formula; space group; method; density of states at the Fermi energy [per eV per atom]
Zr₄VGa₃; No. 140; DFT-r2SCAN; 0.55
Ca₃Zn₃Al; No. 63; DFT-r2SCAN; 0.52
Ca₄PdAgAu₂; No. 166; DFT-r2SCAN; 0.69
LaRh₂AsP; No. 129; DFT-r2SCAN; 0.48
Ag₂Cl₆F; No. 15; r2SCAN+rVV10; 0.50
Ru₂MnGa; No. 123; DFT-r2SCAN; 0.62
Cu4Zn5Si; C2/m; DFT-r2SCAN; 0.26
Mg₃Rh₂In₇; No. 15; DFT-r2SCAN; 0.32
Zr₃NiPd₃As₄; No. 6; DFT-r2SCAN; 0.14
CaPdBi₂; No. 129; r2SCAN+rVV10; 0.43
Hf2VAl3; P63/mmc; DFT-r2SCAN; 0.25
LaMnPdSi₂; No. 119; DFT-r2SCAN; 0.30
Sr₂PdPt₄Ge₃; No. 115; DFT-r2SCAN; 0.51
Zr3Pd2Zn9; Immm; DFT-r2SCAN; 0.35
YFeNi₂; No. 166; DFT-r2SCAN; 0.48
V₅W₄Al; No. 123; DFT-r2SCAN; 0.62
WPt2Ag; P4/mmm; DFT-r2SCAN; 0.42
Hf3Zn2Ga2; Immm; DFT-r2SCAN; 0.50
Na₅Sr₃; No. 123; DFT-r2SCAN; 0.78
Sr₂Mg; No. 123; DFT-r2SCAN; 1.00
Ti₄RhPd; No. 65; DFT-r2SCAN; 0.65
ScV₆Ga₆; No. 71; DFT-r2SCAN; 0.56
Ru₂IrGa₄; No. 139; DFT-r2SCAN; 0.20
Ag₁₄ZnAl; No. 38; DFT-r2SCAN; 0.32